* Ga6MnTb2 (Fm-3m, No. 225): r²SCAN elastic constant C11 185 GPa, elastic constant C12 33.8 GPa, elastic constant C44 32.1 GPa
* Cu(001) coating on HfO2(111) (baddeleyite structure): r2SCAN+rVV10 vertical distance across the interface 1.62 Å
* Hf5In3 (P4/mmm): MACE-MPA-0 (machine-learned potential) lowest optical-branch frequency at the BZ center (negative for an imaginary mode) 41.88 cm^-1
* Cs2PbCl6 (Fm-3m): r2SCAN+rVV10 hull distance 0.0 meV/atom, cohesive energy (E_coh) 3.08 eV atom⁻¹, volumetric mass density 4.09 g/cm3, heat of formation with spin-orbit effects included -1.665 eV atom⁻¹
* Ge2W (I4/mmm, No. 139): GGA-PBEsol (remark: without LO-TO splitting) highest phonon wavenumber at q = 0 (without LO–TO splitting) 269 cm^-1
* Ge4Ta3Zr2 (P21/c, No. 14): GGA-PBEsol volume per atom 17.1 Å^3/atom
* orthorhombic CuGeO3 (Pmma, No. 51): r2SCAN+rVV10 rms displacement u_rms of Cu along [100] at T = 298 K 0.111 Å, root mean square displacement (RMSD) of Cu along the crystallographic b axis at 298 K 0.067 Å, root-mean-square displacement of copper along the c axis at 298 K 0.097 Å, rms displacement u_rms of Ge along [100] at T = 298 K 0.096 Å, root mean square displacement (RMSD) of Ge along the crystallographic b axis at 298 K 0.059 Å, root-mean-square displacement of germanium along the c axis at 298 K 0.075 Å
* TiRhPdPt (Pmmm): r²SCAN shear modulus G 113 GPa, elastic modulus (E) 292 GPa, Poisson coefficient 0.29, volumetric mass density 12.9 g/cm3, bulk modulus of elasticity 237 GPa, universal elastic anisotropy index 0.37
* HfNZr2 (C2, No. 5), uniaxially strained by -0.5% along [100]: r²SCAN lowest optical-branch frequency at the BZ center (negative for an imaginary mode) 88.75 cm^-1
* AlGa2N4Sc (P3m1, No. 156): DD-RSH-CAM theoretical electronic band gap 4.08 eV
* GaLaRu (C2/m, No. 12): r²SCAN average imaginary part of the interband relative permittivity (800–2500 nm) 33
* BiS4Sc6 (Cmcm, No. 63): r²SCAN N(EF) with SOC 0.52 per eV per atom
* AsBi2La4P (P2/m, No. 10): r2SCAN+rVV10 elastic constant C11 106 GPa, elastic constant C12 34.0 GPa, elastic constant C13 46.3 GPa, elastic constant C22 107 GPa, elastic constant C23 46.6 GPa, elastic constant C33 97.8 GPa
* Hf2Ni3V5 (P21/m, No. 11): r²SCAN (remark: the magnetic order is undecided) maximum on-site magnetic moment 1.46 μB, μ_0M_s 0.00 T, magnitude of the spin polarisation P at the Fermi energy 0.00 %
* AlCu2Ti (Fm-3m, No. 225), (001)-plane biaxial strain: -0.8%: r²SCAN lowest optical-branch frequency at the BZ center (negative for an imaginary mode) 144.9 cm^-1
* Sc7BCl12 (R3): r²SCAN incompressibility 33 GPa
* Si2(CN2)N2 (Aea2), interstitial W: HSE charge-state transition level (0/-1) referenced to the VBM 4.04 eV, charge-state transition level (0/-1) under the CBM 1.75 eV, charge-state transition level (-1/-3) referenced to the VBM 5.10 eV, charge-state transition level (-1/-3) under the CBM 0.69 eV
* Er3Si5 on top of Si(100), with interfacial W: r²SCAN interfacial energy 1.04 J/m²
* Pb7Sn8NbTe16 (Cm): r2SCANh volumetric mass density 7.01 g/cm3, energy relative to competing phases 53 meV/atom
* AgInTe2 (P-4m2): r2SCAN + spin-orbit coupling (remark: The undoped crystal's own electrons and holes change the coefficient by 10 μV/K or more up to 10¹⁸ per cm³ at 300 K, up to 10¹⁹ at 600 K and up to 10²⁰ at 900 K, and the second set's often at heavier doping and lower temperature too. Those values, of which some even have their sign reversed, hang on the gap, and on giving electrons and holes the same relaxation time. r2SCAN usually makes a gap too narrow. HSE06 gives these bands a gap of 0.45 eV) intrinsic S at 300 K -164 uV/K, intrinsic S at 600 K -114 uV/K, intrinsic S at 900 K -110 uV/K
* La2FeRuSi2 (P-4m2): r²SCAN Néel transition temperature 76 K
* CoIn2Tb (Pmma, No. 51): r²SCAN volumetric mass density 8.66 g/cm3, energy relative to competing phases 79 meV/atom, electronic DOS g(EF) 0.54 per eV per atom
* CuLi3N2Sr (I41md, No. 109): r²SCAN electron occupation of the 3d subshell per copper atom 9.6, Cu 3d-band center vs. VBM (occupied states) -2.84 eV, electron occupation of the 2p subshell per nitrogen atom 4.8, N 2p-band center vs. VBM (occupied states) -2.03 eV
* CsGd2O4Rb (P-6m2, No. 187): r²SCAN largest sphere-integrated spin magnetisation 6.87 μB, energy change from the most favourable altermagnetic order to the most favourable competing order -4.1 meV per magnetic atom